Calculated properties

Crystal, Space group, Functional, Unit cell volume [Å³], Number of atoms in the cell
Nb2FeCo2, Immm, DFT (PBEsol), 133.6, 10